Calculated properties

r²SCAN gives Li2HgSnTe4 (lithium mercury tin telluride) (I-42m, no. 121) a κL along a at room temperature (BTE, r2SCAN) of 1.87 W/m·K, a κL along b at room temperature (r2SCAN, phonon BTE) of 1.87 W/m·K, a lattice thermal conductivity along the c axis at room temperature (BTE, r2SCAN) of 1.14 W/m·K, a thermal-conductivity-weighted median phonon mean free path at room temperature from r2SCAN BTE calculations of 57.6 nm, a lattice contribution to the thermal conductivity at room temperature (directional average, single isotope per element, r2SCAN + BTE) of 1.65 W/m·K and a Γ_4ph/Γ_total of heat-carrying phonons at room temperature (r2SCAN, BTE) of 26.3 %.
r2SCAN+rVV10 gives Cu2HgSiTe3S (Cm, no. 8) a κL along a at room temperature (BTE, r2SCAN) of 1.52 W/m·K, a κL along b at room temperature (r2SCAN, phonon BTE) of 1.40 W/m·K, a lattice thermal conductivity along the c axis at room temperature (BTE, r2SCAN) of 1.27 W/m·K, a thermal-conductivity-weighted median phonon mean free path at room temperature from r2SCAN BTE calculations of 34.0 nm, a lattice contribution to the thermal conductivity at room temperature (directional average, single isotope per element, r2SCAN + BTE) of 1.34 W/m·K and a Γ_4ph/Γ_total of heat-carrying phonons at room temperature (r2SCAN, BTE) of 22.0 %.
r2SCAN+rVV10 predicts that Y2TeS2 (Immm, no. 71) has a κL along a at room temperature (BTE, r2SCAN) of 5.24 W/m·K, a κL along b at room temperature (r2SCAN, phonon BTE) of 5.47 W/m·K, a lattice thermal conductivity along the c axis at room temperature (BTE, r2SCAN) of 3.31 W/m·K, a thermal-conductivity-weighted median phonon mean free path at room temperature from r2SCAN BTE calculations of 21.5 nm, a lattice contribution to the thermal conductivity at room temperature (directional average, single isotope per element, r2SCAN + BTE) of 4.73 W/m·K and a Γ_4ph/Γ_total of heat-carrying phonons at room temperature (r2SCAN, BTE) of 23.8 %.
r²SCAN gives MnAl2O4 spinel (Fd-3m) (remark: without scattering by spins) a κL along a at room temperature (BTE, r2SCAN) of 17.30 W/m·K, a κL along b at room temperature (r2SCAN, phonon BTE) of 17.30 W/m·K, a lattice thermal conductivity along the c axis at room temperature (BTE, r2SCAN) of 17.30 W/m·K, a lattice contribution to the thermal conductivity at room temperature (directional average, single isotope per element, r2SCAN + BTE) of 17.32 W/m·K and a highest directional κL at room temperature (r2SCAN) of 17.30 W/m·K.
r²SCAN gives GdTiSbO6 (P312) (remark: without scattering by spins) a κL along a at room temperature (BTE, r2SCAN) of 7.46 W/m·K, a κL along b at room temperature (r2SCAN, phonon BTE) of 7.46 W/m·K, a lattice thermal conductivity along the c axis at room temperature (BTE, r2SCAN) of 6.06 W/m·K, a lattice contribution to the thermal conductivity at room temperature (directional average, single isotope per element, r2SCAN + BTE) of 7.04 W/m·K and a lattice thermal conductivity along the most conductive direction at room temperature (BTE, r2SCAN) of 7.46 W/m·K.
r2SCAN+rVV10 predicts that Al4SiC4 (P63mc) has a κL along a at room temperature (BTE, r2SCAN) of 33.59 W/m·K, a κL along b at room temperature (r2SCAN, phonon BTE) of 33.59 W/m·K, a lattice thermal conductivity along the c axis at room temperature (BTE, r2SCAN) of 20.79 W/m·K, a thermal-conductivity-weighted median phonon mean free path at room temperature from r2SCAN BTE calculations of 48.7 nm, a lattice contribution to the thermal conductivity at room temperature (directional average, single isotope per element, r2SCAN + BTE) of 29.57 W/m·K and a Γ_4ph/Γ_total of heat-carrying phonons at room temperature (r2SCAN, BTE) of 3.3 %.
r²SCAN predicts that Y7In3N2 (yttrium indium nitride) (Cmmm, no. 65) (remark: without scattering by electrons; metallic, and in good metals electrons carry most of the heat; the lattice part leaves out scattering by electrons, so may be too high) has a κL along a at room temperature (BTE, r2SCAN) of 6.05 W/m·K, a κL along b at room temperature (r2SCAN, phonon BTE) of 2.31 W/m·K, a lattice thermal conductivity along the c axis at room temperature (BTE, r2SCAN) of 6.09 W/m·K, a lattice contribution to the thermal conductivity at room temperature (directional average, single isotope per element, r2SCAN + BTE) of 4.83 W/m·K and a lattice thermal conductivity along the most conductive direction at room temperature (BTE, r2SCAN) of 6.09 W/m·K.
r²SCAN gives TmSbO4 (P-1, no. 2) a κL along a at room temperature (BTE, r2SCAN) of 5.38 W/m·K, a κL along b at room temperature (r2SCAN, phonon BTE) of 4.69 W/m·K, a lattice thermal conductivity along the c axis at room temperature (BTE, r2SCAN) of 3.82 W/m·K, a thermal-conductivity-weighted median phonon mean free path at room temperature from r2SCAN BTE calculations of 41.1 nm, a lattice contribution to the thermal conductivity at room temperature (directional average, single isotope per element, r2SCAN + BTE) of 4.68 W/m·K and a Γ_4ph/Γ_total of heat-carrying phonons at room temperature (r2SCAN, BTE) of 7.2 %.
r²SCAN gives ilmenite cadmium metastannate a κL along a at room temperature (BTE, r2SCAN) of 9.27 W/m·K, a κL along b at room temperature (r2SCAN, phonon BTE) of 9.27 W/m·K, a lattice thermal conductivity along the c axis at room temperature (BTE, r2SCAN) of 6.43 W/m·K, a thermal-conductivity-weighted median phonon mean free path at room temperature from r2SCAN BTE calculations of 77.6 nm, a lattice contribution to the thermal conductivity at room temperature (directional average, single isotope per element, r2SCAN + BTE) of 8.44 W/m·K and a Γ_4ph/Γ_total of heat-carrying phonons at room temperature (r2SCAN, BTE) of 8.4 %.
r²SCAN predicts that AgCd2AlS4 (I-4) has a κL along a at room temperature (BTE, r2SCAN) of 1.84 W/m·K, a κL along b at room temperature (r2SCAN, phonon BTE) of 1.84 W/m·K, a lattice thermal conductivity along the c axis at room temperature (BTE, r2SCAN) of 1.56 W/m·K, a thermal-conductivity-weighted median phonon mean free path at room temperature from r2SCAN BTE calculations of 73.0 nm, a lattice contribution to the thermal conductivity at room temperature (directional average, single isotope per element, r2SCAN + BTE) of 1.76 W/m·K and a Γ_4ph/Γ_total of heat-carrying phonons at room temperature (r2SCAN, BTE) of 25.4 %.
r2SCAN+rVV10 gives TaNbSiTe4 (P2_1, no. 4) a κL along a at room temperature (BTE, r2SCAN) of 17.79 W/m·K, a κL along b at room temperature (r2SCAN, phonon BTE) of 16.73 W/m·K, a lattice thermal conductivity along the c axis at room temperature (BTE, r2SCAN) of 2.66 W/m·K, a thermal-conductivity-weighted median phonon mean free path at room temperature from r2SCAN BTE calculations of 103.4 nm, a lattice contribution to the thermal conductivity at room temperature (directional average, single isotope per element, r2SCAN + BTE) of 12.23 W/m·K and a Γ_4ph/Γ_total of heat-carrying phonons at room temperature (r2SCAN, BTE) of 3.0 %.
r²SCAN gives BaGeTeO6 (P312) a κL along a at room temperature (BTE, r2SCAN) of 10.10 W/m·K, a κL along b at room temperature (r2SCAN, phonon BTE) of 10.10 W/m·K, a lattice thermal conductivity along the c axis at room temperature (BTE, r2SCAN) of 4.61 W/m·K, a thermal-conductivity-weighted median phonon mean free path at room temperature from r2SCAN BTE calculations of 27.9 nm, a lattice contribution to the thermal conductivity at room temperature (directional average, single isotope per element, r2SCAN + BTE) of 8.42 W/m·K and a Γ_4ph/Γ_total of heat-carrying phonons at room temperature (r2SCAN, BTE) of 5.5 %.
r2SCAN+rVV10 gives Ba2SmInSe5 (barium samarium indium selenide) (Cmc2_1, no. 36) a κL along a at room temperature (BTE, r2SCAN) of 2.97 W/m·K, a κL along b at room temperature (r2SCAN, phonon BTE) of 0.89 W/m·K, a lattice thermal conductivity along the c axis at room temperature (BTE, r2SCAN) of 1.21 W/m·K, a thermal-conductivity-weighted median phonon mean free path at room temperature from r2SCAN BTE calculations of 22.3 nm, a lattice contribution to the thermal conductivity at room temperature (directional average, single isotope per element, r2SCAN + BTE) of 1.71 W/m·K and a Γ_4ph/Γ_total of heat-carrying phonons at room temperature (r2SCAN, BTE) of 6.8 %.
r²SCAN predicts that Li2CuVSe2S2 (Cmm2, no. 35) has a κL along a at room temperature (BTE, r2SCAN) of 2.15 W/m·K, a κL along b at room temperature (r2SCAN, phonon BTE) of 1.98 W/m·K, a lattice thermal conductivity along the c axis at room temperature (BTE, r2SCAN) of 10.19 W/m·K, a thermal-conductivity-weighted median phonon mean free path at room temperature from r2SCAN BTE calculations of 44.4 nm, a lattice contribution to the thermal conductivity at room temperature (directional average, single isotope per element, r2SCAN + BTE) of 4.85 W/m·K and a Γ_4ph/Γ_total of heat-carrying phonons at room temperature (r2SCAN, BTE) of 23.7 %.
r2SCAN+rVV10 predicts that MgGaAlS4 (I-4) has a κL along a at room temperature (BTE, r2SCAN) of 9.84 W/m·K, a κL along b at room temperature (r2SCAN, phonon BTE) of 9.84 W/m·K, a lattice thermal conductivity along the c axis at room temperature (BTE, r2SCAN) of 13.42 W/m·K, a thermal-conductivity-weighted median phonon mean free path at room temperature from r2SCAN BTE calculations of 89.5 nm, a lattice contribution to the thermal conductivity at room temperature (directional average, single isotope per element, r2SCAN + BTE) of 11.20 W/m·K and a Γ_4ph/Γ_total of heat-carrying phonons at room temperature (r2SCAN, BTE) of 6.0 %.
r2SCAN+rVV10 predicts that TlLaTe2 (thallium lanthanum telluride) (R-3m, no. 166) has a κL along a at room temperature (BTE, r2SCAN) of 1.25 W/m·K, a κL along b at room temperature (r2SCAN, phonon BTE) of 1.25 W/m·K, a lattice thermal conductivity along the c axis at room temperature (BTE, r2SCAN) of 0.99 W/m·K, a thermal-conductivity-weighted median phonon mean free path at room temperature from r2SCAN BTE calculations of 17.8 nm, a lattice contribution to the thermal conductivity at room temperature (directional average, single isotope per element, r2SCAN + BTE) of 1.17 W/m·K and a Γ_4ph/Γ_total of heat-carrying phonons at room temperature (r2SCAN, BTE) of 16.0 %.